First-principles data

[SCAN] silver (#225), under uniaxial strain of +1.6% in the [111] direction, other dimensions fixed: resistivity times mean free path, ρλ (in the basal plane) = 8.477 10⁻¹⁶ Ω m², resistivity times mean free path, ρλ (along c) = 8.578 10⁻¹⁶ Ω m², energy relative to the unstrained cell = 1.629 meV/atom, uniaxial stress, positive in tension = 2.290 GPa
[DFT (r2SCAN)] Cu3Sr2Ge5 (#72): states at the Fermi level = 0.27 per eV per atom